Computed values

Calculations on triclinic Ca2 O9 Si3 Sr1 (space group P-1) with r2SCAN meta-GGA yield a formation energy of -3.3 eV/atom.
With DFT (PBEsol), we obtain for orthorhombic Ga1 U1 (space group Cmmm) (optimized from a Cmmm geometry) (remark: doubtful) a net magnetic moment of 0.1 μB/atom.